Computed values

Formula  Method  Unit cell volume (16 atoms) [Å³]  Volume per atom [Å³]
Heusler Ni<sub>2</sub>MnSi  DFT (r2SCAN)  181.8  11.36